Calculated properties

r2SCAN+D3(BJ) run on WSSe (P-6m2), under biaxial strain of -0.5% in the (0001) plane finished: strain component in the direction normal to (0001) = 0.189 %